We ran AM05 on Mn2InSn (P4/mmm) (remark: not the ground state) and found that its net moment per formula unit is 5.89 μB. When Pd$_{25}$Ge$_9$ (P-3) is calculated with DFT (r2SCAN), the magnetic moment per formula unit is 0.00 μB. When ScIn3S6 (I41/amd) is calculated with r2SCAN+rVV10, the magnetic moment is 0.00 μB per formula unit. We ran r2SCAN+U on Fe2(CO3)3 (R3) and found that its total magnetic moment is 0.00 μB per formula unit. We ran DFT (r2SCAN) on LiCuPaS$_3$ (P2$_1$/m) and found that its magnetic moment is 0.00 μB/formula unit. When Y$_3$UN$_4$ (Pm-3m) is calculated with DFT (r2SCAN), the total spin moment per formula unit is 0.00 μB. When CaCu$_3$O$_4$ (Cmmm) is calculated with DFT (r2SCAN) (remark: doubtful; other calculations of this phase find no net moment), the total magnetic moment per formula unit is 1.00 μB. We ran r2SCAN+rVV10 on SrGa$_2$Se$_2$S$_2$ (Fddd) and found that its net moment per formula unit is 0.00 μB. We ran DFT (r2SCAN) on GdIrAgH$_6$ (F-43m) (remark: the magnetic order is undecided) and found that its magnetic moment per formula unit is 0.00 μB. When LuAlC (Cmcm) is calculated with r2SCAN+rVV10, the total magnetic moment is 0.00 μB/formula unit. We ran r2SCAN+rVV10 on Au$_2$O(SeO$_3$)$_2$ (Pba2) and found that its total magnetic moment is 0.00 μB per formula unit. When Cu$_6$V$_2$O$_7$ (P2$_1$/c) is calculated with PBE+U (remark: another spin order may be lower), the total moment μ$_{tot}$ is 2.00 μB per formula unit.